AsSeCl (C2/m, no. 12), pressure: 1 GPa by rVV10 => frequency of the lowest Γ-point optical mode (negative values denote imaginary frequencies) 64.43 cm^-1
In3Al2AsSb4 (R3m), -1.5% biaxial strain in the (0001) plane, other dimensions held by r²SCAN => frequency of the lowest Γ-point optical mode (negative values denote imaginary frequencies) 27.88 cm^-1
Ni4TaHfSi4 (Cmmm, no. 65), pressure: 15 GPa by PET-OMAD-S (machine-learned potential) => frequency of the lowest Γ-point optical mode (negative values denote imaginary frequencies) 91.30 cm^-1
SnPtMg2 (P4/mmm, no. 123) by PBEsol => frequency of the lowest Γ-point optical mode (negative values denote imaginary frequencies) 57.49 cm^-1